Calculated properties

Ga4GeS7 [Pc]
functional: r²SCAN shifted to the HSE06 gap
b-axis refractive index at 589 nm: 2.45
RI at 589 nm (along a): 2.47
index of refraction at 589 nm for light polarized perpendicular to the ab-plane: 2.55

RbKIn2I4 (rubidium potassium indium iodide) [P2/m]
functional: r²SCAN+rVV10 shifted to the HSE06 gap
refractive index at 589 nm normal to the bc plane: 2.18
b-axis refractive index at 589 nm: 2.19
index of refraction for c-polarized light (589 nm): 2.19

KCr(SeO4)2 [C2/m]
functional: r²SCAN shifted to the HSE06 gap
RI at 589 nm (along a): 1.73
b-axis refractive index at 589 nm: 1.74
index of refraction at 589 nm for light polarized perpendicular to the ab-plane: 1.76

CeI2F [P6_3/mmc]
functional: r²SCAN+rVV10 shifted to the HSE06 gap
refractive index for 589 nm light polarised normal to the c axis: 1.98
index of refraction for c-polarized light (589 nm): 2.03

Cs2YScTe4 (cesium yttrium scandium telluride) [P2/m]
functional: r²SCAN shifted to the HSE06 gap + spin-orbit coupling
index of refraction at 589 nm for light polarized perpendicular to the ab-plane: 2.77
b-axis refractive index at 589 nm: 3.20
RI at 589 nm (along a): 3.25

PuC10O2N2H10Cl4 [P-1]
functional: r²SCAN+rVV10 shifted to the HSE06 gap
refractive index for 589 nm light polarised at an angle of 54° to the a-axis: 1.69
refractive index for 589 nm light polarised at an angle of 45° to the a-axis: 1.92
RI at 589 nm (33° from the c axis): 1.99

barium tellurite [P2_1/m]
functional: r²SCAN shifted to the HSE06 gap
RI at 589 nm (8° from the c axis): 1.89
b-axis refractive index at 589 nm: 2.02
index of refraction at 589 nm approximately perpendicular to the bc-plane: 2.06

Cs2NbSeBr5 [I4mm]
functional: r²SCAN+rVV10 shifted to the HSE06 gap
refractive index for 589 nm light polarised normal to the c axis: 2.21
index of refraction for c-polarized light (589 nm): 2.48

Cu3TaSe3S [R3m]
functional: r²SCAN shifted to the HSE06 gap
refractive index for 589 nm light polarised normal to the c axis: 2.80
index of refraction for c-polarized light (589 nm): 2.76

LiYbAlCl6 (lithium ytterbium aluminum chloride) [P-31c]
functional: r²SCAN shifted to the HSE06 gap + spin-orbit coupling
refractive index for 589 nm light polarised normal to the c axis: 1.83
index of refraction for c-polarized light (589 nm): 1.84

Pb2Cu3O2(NO3)2(SeO3)2 [Cmc2_1]
functional: r²SCAN+rVV10 shifted to the HSE06 gap
RI at 589 nm (along a): 1.98
b-axis refractive index at 589 nm: 1.97
index of refraction for c-polarized light (589 nm): 1.91

YbInBr3 (ytterbium indium bromide) [Cmcm]
functional: r²SCAN+rVV10 shifted to the HSE06 gap
RI at 589 nm (along a): 2.25
b-axis refractive index at 589 nm: 2.21
index of refraction for c-polarized light (589 nm): 2.18